Computed values

With r2SCAN+rVV10 shifted to the HSE06 gap, we obtain for C8H24O4P2S in P42/nmc, No. 137 a refractive index at long wavelengths of 1.62, an electronic permittivity of 2.61, a refractive index at 589 nm of 1.63, a birefringence at long wavelengths of 0.015, a birefringence at 589 nm of 0.016 and a Abbe number of 65.

With r2SCAN, we obtain for CaPdAl2 in Cmcm a states at the Fermi level of 0.39 per eV per atom.

Calculations on CuRh2Sr3 in R-3c, No. 167 with r2SCAN yield a formation energy of -0.17 eV/atom.

Calculations on Ca2NBr in R-3m with r2SCAN yield a vibrational free energy (50 K) of 41 meV/atom, a vibrational free energy (100 K) of 38 meV/atom, a vibrational free energy (200 K) of 23 meV/atom, a vibrational free energy (298 K) of -2 meV/atom, a vibrational free energy (600 K) of -118 meV/atom and a vibrational free energy (1000 K) of -331 meV/atom.

Calculations on Bi2AsSe in R-3m, No. 166 with r2SCAN+rVV10 yield a plasma frequency of 7.12 eV, a rms Fermi velocity of 10.7 ×10⁵ m/s, a resistivity times mean free path of 11.2 ×10⁻¹⁶ Ω m², a lowest plasma frequency of 6.17 eV, a highest plasma frequency of 8.70 eV and a resistivity times mean free path along best axis of 7.95 ×10⁻¹⁶ Ω m².

With r2SCAN+U+rVV10, we obtain for Rb2VCl4 in I4/mmm a mean Bader basin volume (Rb) of 27.8 Å³, a mean Bader basin volume (V) of 11.1 Å³ and a mean Bader basin volume (Cl) of 31.3 Å³.

With r2SCAN+rVV10 with HSE06 band edges, we obtain for interstitial H in Ge3TeSe2 in P3m1, No. 156 a zero phonon line (electron capture at charge 0) of 0.52 eV and a relaxation energy (electron capture at charge 0) of 0.46 eV.

With r2SCAN, we obtain for CoSr2N2 in C2/m, No. 12 an electrons per atom (filled shells, Co 3d) of 7.4, a band centre from the valence band top (filled shells, Co 3d) of -2.62 eV, an electrons per atom (filled shells, N 2p) of 4.6 and a band centre from the valence band top (filled shells, N 2p) of -2.91 eV.

Calculations on Mo2Ti3 in R-3m, No. 166 ((0001)-plane biaxial strain: +1%) with PBEsol (remark: without LO-TO splitting) yield a highest zone-center phonon of 250 cm-1.

With r2SCAN, we obtain for OsK2NCl5 in Pnma, No. 62 an elastic constant (C11) of 25.2 GPa, an elastic constant (C12) of 11.3 GPa, an elastic constant (C13) of 7.7 GPa, an elastic constant (C22) of 31.8 GPa, an elastic constant (C23) of 12.9 GPa and an elastic constant (C33) of 20.7 GPa.

Calculations on Cu3Pd4Sb in Pmma, No. 51 with r2SCAN+rVV10 yield a density of 10.82 g/cm³, an energy above competing phases of 22 meV/atom, a cohesive energy of 4.37 eV/atom and a states at Fermi level of 0.31 per eV per atom.

With r2SCAN+rVV10, we obtain for C20H28CoN4O12 in P-1, No. 2 an electrons per atom (filled shells, C 2p) of 2.5, a band centre from the valence band top (filled shells, C 2p) of -5.77 eV, an electrons per atom (filled shells, O 2p) of 4.9 and a band centre from the valence band top (filled shells, O 2p) of -4.64 eV.

With r2SCAN, we obtain for IrCo4 in Imma, No. 74 a formation energy of 0.04 eV/atom.

With HSE06 with spin–orbit coupling, we obtain for MgS0.625Te0.375/Hg0.625Mg0.375S0.75Se0.25 on InP(001) an electron barrier from the first layer into the second of -1.793 eV, a hole barrier from the first layer into the second of 0.438 eV, a calculated first layer's gap of 2.732 eV and a calculated second layer's gap of 1.378 eV.

With r2SCAN+rVV10 shifted to the HSE06 gap, we obtain for brucite MDH a refractive index at 589 nm (across c) of 1.56 and a refractive index at 589 nm (along c) of 1.59. Experiment gives it a refractive index of 1.56 (brucite, at 589 nm, in the basal plane) and a refractive index of 1.58 (brucite, single crystal, at 589 nm, along c).

Calculations on C13H13ClCuN2O3 in P-1 with r2SCAN+rVV10 yield a site moments (Cu) of 0.65 μB and a site moments (Cl) of 0.07 μB.

With r2SCAN, we obtain for ZnSbF5 in C2/c a volume of 14.6 Å³/atom.

Calculations on ZnCu2NiY in Imm2, No. 44 with r2SCAN yield a width of hyperbolic range of 0.00 eV and a mean interband ε2 from 800 to 2500 nm of 45.

Calculations on an orthorhombic CaAg(001)/ε-GaSe(0001) stack with r2SCAN+rVV10 (remark: this method failed a lab check: work of separation) yield a work of separation of 0.54 J/m².

Calculations on InZn6Y2 in P-3m1, No. 164 with r2SCAN yield a nearest neighbours (Zn–Zn) of 2.54 Å, a nearest neighbours (Zn–In) of 2.74 Å and a nearest neighbours (Y–Zn) of 3.11 Å.

With r2SCAN+rVV10, we obtain for a cubic MgRh2O4(100)/cubic Si(100) stack a work of separation of 4.33 J/m², a shortest distance across of 1.60 Å and an interface dipole of 0.700 eV.

Calculations on a substitutional C impurity at the O site in ErNaO2 in C2/c, No. 15 (Wyckoff position 8f (0.21, 0.44, 0.21)) with r2SCAN with HSE06 band edges (remark: 4f levels left out) yield a transition level above valence band (+4/+3) of 2.01 eV, a transition level below conduction band (+4/+3) of 3.86 eV, a transition level above valence band (-1/-2) of 4.34 eV and a transition level below conduction band (-1/-2) of 1.53 eV.

With r2SCAN, we obtain for ZrSc2N3 in P-3m1, No. 164 a formation energy of -2.13 eV/atom.

With HSE06+D3, we obtain for ZrS2 in P63mc (-1% biaxial strain in the (0001) plane) a calculated band gap of 1.83 eV. Measurements on ZrS2 (P-3m1) find a band gap of 1.68 eV (n-type).